First-principles data

Within r²SCAN, Cu3VO6 (Cmc21) is found to have a bulk over shear modulus of 1.83, a longitudinal sound speed of 4.81 km/s, a transverse sound speed of 2.70 km/s, a mean sound speed of 3.01 km/s, a Debye temperature of 386 K and a minimum lattice thermal conductivity of 1.1 W/(m K).
Within r2SCAN+rVV10 with HSE06 band edges, YAlO₃(100) deposited on ferroelectric orthorhombic HfO₂(110) is found to have a valence offset (film less substrate) of -0.44 eV and a conduction offset (film less substrate) of 0.87 eV.